formula & symmetry & theory & bulk modulus [GPa] \\
\hline
CmAs & Fm-3m & r²SCAN+rVV10 & 77 \\